With r2SCAN meta-GGA, we obtain for Ru_Nb^{0} in NbRuNiAl (I-4m2, #119) (32-atom supercell) a D(E) averaged from about 0.4 eV below to about 0.4 eV above EF of 0.591 states/eV per atom. With r2SCAN meta-GGA, we obtain for V_Zr^{0} in CrZrCN (R3m, #160) (28-atom supercell) (remark: not the ground state) a D(E) averaged from about 0.4 eV below to about 0.4 eV above EF of 0.322 states/eV per atom, a spin polarization around the Fermi energy of 70.60 %, a total magnetization of the cell of 16.47 μ_B and a highest spin moment of any atom of 2.518 μ_B. Calculations on a neutral F vacancy (next to 2 Ca) in Rb2CaAgF6 (P4/mmm) (30-atom cell) with N12 yield a D(E) averaged from about 0.4 eV below to about 0.4 eV above EF of 0.178 states/eV per atom. Calculations on Hf substituting for Sr in Sr2Pt3NiAl4 (C222) (1 in 6) with HSE06 hybrid DFT yield a D(E) averaged from about 0.4 eV below to about 0.4 eV above EF of 0.414 states/eV per atom. With DFT (PBEsol), we obtain for Ta12SnRh3 (Fm-3, #202) a D(E) averaged from about 0.4 eV below to about 0.4 eV above EF of 0.900 states/eV per atom. Calculations on V substituting for Cr in CrN (I4/mmm) (1 in 16) with DFT (PBEsol) yield a D(E) averaged from about 0.4 eV below to about 0.4 eV above EF of 0.719 states/eV per atom, a spin polarization around the Fermi energy of 4.76 %, a total magnetization of the cell of 2.733 μ_B and a highest spin moment of any atom of 1.979 μ_B. Calculations on W substituting for Co in CsCl-type CoSi (Pm-3m) (12.5% W) with DFT (PBEsol) yield a D(E) averaged from about 0.4 eV below to about 0.4 eV above EF of 0.696 states/eV per atom, a spin polarization around the Fermi energy of -5.08 %, a total magnetization of the cell of 0.789 μ_B and a highest spin moment of any atom of 0.146 μ_B. With DFT-LDA, we obtain for CsVSe2 (C2/c, #15) (spin polarization neglected) a D(E) averaged from about 0.4 eV below to about 0.4 eV above EF of 0.686 states/eV per atom. With HSE06 hybrid DFT, we obtain for V_Lu^{0} in LuRh2 Laves phase (24-atom supercell) a D(E) averaged from about 0.4 eV below to about 0.4 eV above EF of 0.527 states/eV per atom. Calculations on LiCoIrSi (R-3m, #166) (SL with (m, n) = (2, 2)) with r2SCAN meta-GGA yield a D(E) averaged from about 0.4 eV below to about 0.4 eV above EF of 0.399 states/eV per atom, a Voigt–Reuss–Hill shear modulus of 128.9 GPa, a Hill Young's modulus EH of 322.9 GPa, a polycrystalline Poisson's ratio ν (Hill average) of 0.252, a vL (polycrystal) of 6.015 km/s and an aggregate shear-wave velocity VS of 3.463 km/s. Calculations on hexagonal Ta2N (P-31m, #162) with vdW-DF3-opt1 yield a D(E) averaged from about 0.4 eV below to about 0.4 eV above EF of 0.372 states/eV per atom. Calculations on V_In^{0} in HfMnInS3 (Cmcm, #63) (36-atom supercell) with r²SCAN+rVV10 (remark: not the ground state) yield a D(E) averaged from about 0.4 eV below to about 0.4 eV above EF of 0.237 states/eV per atom, a spin polarization around the Fermi energy of -92.12 %, a total magnetization of the cell of 25 μ_B and a highest spin moment of any atom of 3.941 μ_B. Calculations on Ti_i^{0} in Ti2MoC2Si (P-6m2, #187) (48-atom supercell) with r²SCAN-L yield a D(E) averaged from about 0.4 eV below to about 0.4 eV above EF of 0.402 states/eV per atom. Calculations on Cr2FePt9 (P4/mmm) with PBEsol+SOC yield a D(E) averaged from about 0.4 eV below to about 0.4 eV above EF of 1.107 states/eV per atom, a highest spin moment of any atom of 3.253 μ_B and a maximum on-site orbital magnetic moment (absolute value) of 0.160 μ_B. Calculations on Nb3Co2Rh (Cm, #8) (at p = 6 GPa) with vdW-DF-C09 yield a D(E) averaged from about 0.4 eV below to about 0.4 eV above EF of 1.054 states/eV per atom. With DFT (PBEsol), we obtain for Si_Ge (next to 1 Ni, 3 Ru and 5 Ti) in Ti2RuNiGe2 (Pmn2_1, #31) (1-in-8 replacement) a D(E) averaged from about 0.4 eV below to about 0.4 eV above EF of 0.680 states/eV per atom. With DFT-LDA, we obtain for V6Mo3MnCr2 (Cmmm, #65) (-1.2% uniaxial deformation along [010]) a D(E) averaged from about 0.4 eV below to about 0.4 eV above EF of 0.783 states/eV per atom. With r2SCAN meta-GGA, we obtain for Nb3Pd (Pm-3n, #223) a D(E) averaged from about 0.4 eV below to about 0.4 eV above EF of 1.095 states/eV per atom, a Voigt–Reuss–Hill shear modulus of 77.14 GPa, a Hill Young's modulus EH of 204.7 GPa, a C11 of 361.0 GPa, a C12 of 114.9 GPa and a C44 of 55.91 GPa. Calculations on N_i^{0} in La2Pt2Pd4B (I4/mmm, #139) (36-atom supercell) with AM05 yield a D(E) averaged from about 0.4 eV below to about 0.4 eV above EF of 0.297 states/eV per atom. With r2SCAN meta-GGA, we obtain for Ta3WAl12 (Immm, #71) ((001) plane strained biaxially by +1%) a D(E) averaged from about 0.4 eV below to about 0.4 eV above EF of 0.256 states/eV per atom, an energy relative to the unstrained structure of 3.442 meV per atom and an avg. in-plane stress (+ = tension) of 3.531 GPa. With r2SCAN meta-GGA, we obtain for FeAl5 (P-62m, #189) (FM spin arrangement) a D(E) averaged from about 0.4 eV below to about 0.4 eV above EF of 0.341 states/eV per atom, a spin polarization around the Fermi energy of 45.77 % and a highest spin moment of any atom of 1.134 μ_B. With r²SCAN+D3(BJ), we obtain for Al_Si^{0} in Ca4Al3Si (Pmm2, #25) (32-atom supercell) a D(E) averaged from about 0.4 eV below to about 0.4 eV above EF of 0.569 states/eV per atom. Calculations on Ta8Ru3Zn (P4/mmm, #123) (at p = 4 GPa) with HSE06 hybrid DFT yield a D(E) averaged from about 0.4 eV below to about 0.4 eV above EF of 0.553 states/eV per atom. With HSE06 hybrid DFT, we obtain for Ti_Ca in CaMgY2Au4 (R-3m, #166) (1-in-4 replacement) a D(E) averaged from about 0.4 eV below to about 0.4 eV above EF of 0.438 states/eV per atom.